formula & symmetry & method & result \\
\hline
HfSn$_2$SSe$_5$ & No. 156 & r²SCAN+rVV10 & cell volume (Z = 1) 228.7 Å³ \\
MgCd2HgTe4 & Pm & LDA & cell volume 264.6 Å³; number of atoms in the cell 8 \\
PtAlCrSe$_4$ & No. 115 & r²SCAN+rVV10 & cell volume (Z = 1) 158.5 Å³ \\
Pd$_2$AuZn & No. 225 & r²SCAN+SOC & cell volume (16 atoms) 243.7 Å³; volume per atom 15.23 Å³ \\
Na$_5$AuBi$_2$ & No. 12 & r2SCAN & cell volume 971.8 Å³; number of atoms in the cell 32 \\
NbRu$_2$Al & No. 225 & PW91 & cell volume (16 atoms) 236.5 Å³ \\
Cu4InAl & C2/m & PBEsol & cell volume 160.7 Å³; number of formula units Z 2 \\
TlTaO$_3$ & No. 12 & r2SCAN & cell volume 667.6 Å³; number of atoms in the cell 40 \\
Ta$_2$NbRu & No. 225 & r2SCAN & cell volume (16 atoms) 265.1 Å³ \\
Ti$_4$MoAl & No. 156 & PBEsol & cell volume (6 atoms) 94.50 Å³; volume per atom 15.75 Å³ \\
Pb$_2$TeS & No. 123 & PBE & cell volume (4 atoms) 126.5 Å³ \\
silica & No. 180 & TPSS & cell volume (9 atoms) 125.8 Å³ \\
aluminum tantalate & No. 65 & PET-OMat-S (machine-learned potential) & cell volume (12 atoms) 127.3 Å³ \\
ZrNb$_5$Ga$_2$ & No. 115 & r2SCAN & cell volume (Z = 1) 141.8 Å³ \\
sodium oxide & No. 225 & HSE06 & cell volume 167.2 Å³; number of atoms in the cell 12; volume per atom 13.93 Å³ \\
Ti$_3$Mo$_2$Zn & No. 123 & PBEsol & cell volume (6 atoms) 91.96 Å³ \\